DFT results

crystal & symmetry & theory & energy spacing ΔE between the α- and β-spin valence-band tops [eV] \\
\hline
CsFeScF6 & C2 & r2SCAN+U & 1.96 \\